Computed values

Compound & Space group & Theory & Result \\
\hline
PtTe₂O₆F₂ & P3̄, No. 147 & r2SCAN+rVV10 & unit-cell volume (11 atoms) 155.9 Å³; volume per atom 14.18 Å³ \\
VGaSe₂ & R3̄m, No. 166 & r2SCAN & volume of the unit cell (hexagonal axes, 12 atoms) 251.8 Å³ \\
Sc3CoRh2 & P4/mmm & r2SCAN & cell volume V 97.26 Å³; number of atoms in the cell 6 \\
MnFe3Ni & R3m & PET-OMat-S (machine-learned potential) & volume of the conventional unit cell (hexagonal axes) 159.3 Å³; number of formula units Z 3 \\